Simulation summary

ordered MgSe0.5Te0.5 (R-3m) / PBEsol+D4 / electron effective mass 0.24 m_0
NaYbSiO4 (Pnma) / r2SCAN / electron effective mass 46.00 m_0
FrKTl2Cl8 (I-4) / r2SCAN+rVV10 / electron effective mass 0.83 m_0
barium stannate (P2_1/m) / r2SCAN / electron effective mass 0.47 m_0; vs measured: BaSnO3 (Pm-3m): electron mass 0.4 m_e (film, 298 K, from thermopower versus carrier density, La-doped, thermopower modulation)
K2Os3WO12 (Cm) / r2SCAN / electron effective mass 3.60 m_0
BaLi4Sb2 (R-3m) / r2SCAN / electron effective mass 0.39 m_0
La2AgCuO2Se2 (P-4m2) / r2SCAN / electron effective mass 0.33 m_0
CuSiBiS (R3m) / LAK / electron effective mass 0.22 m_0
ScTaO4 (P21/c) / r2SCAN / electron effective mass 0.74 m_0
ordered Mo0.5W0.5O3 (Cmm2) / r2SCAN (remark: doubtful) / electron effective mass 0.45 m_0
NaTl2AgF6 (R3) / r2SCAN / electron effective mass 1.20 m_0
NaCuZnF6 (P-31c) / r2SCAN / electron effective mass 36.00 m_0
PbHg4SeTe4 (Imm2) / HSE06 / electron effective mass 0.28 m_0
TiP2O6F2 (P-3) / rev-vdW-DF2 (remark: doubtful) / electron effective mass 2.32 m_0
Li14P2O3N6 (P-3) / r2SCAN / electron effective mass 0.68 m_0
K3As2Br6Cl3 (P-3m1) / r2SCAN+rVV10 / electron effective mass 0.36 m_0